Crystal; Symmetry; Method; Remark; Result
Al2InP3; P3m1; r2SCAN+D3(BJ); -; volume of the unit cell (6 atoms) 131.1 Å³
Nb5Si3B; P63/mcm; GGA-PBE; -; volume of the unit cell (Z = 2) 268.2 Å³
Cu2TeSe3; P21; HSE06+D3; -; "volume of the unit cell 232.1 Å³; number of formula units Z 2; volume per atom 19.34 Å³"
PbSi3; P-4m2; MS-PBEl; -; "volume of the unit cell (Z = 1) 97.85 Å³; volume per atom 24.46 Å³"
Nb3NiMo4; P4/mmm; HSE; -; "volume of the unit cell 124.9 Å³; number of atoms in the cell 8"
ZrTiS4; Pmmn; DFT-LDA; doubtful: it relaxed to a cell whose proportions differ from the given one's by over 8%; "volume of the unit cell 248.0 Å³; number of formula units Z 2"
magnesium ultraphosphate (MgP4O11); P-1; r2SCAN+rVV10; -; "volume of the unit cell 205.6 Å³; number of formula units Z 1"
LaFe2Al8; Pbam; r²SCAN; -; "volume of the unit cell 730.4 Å³; number of formula units Z 4"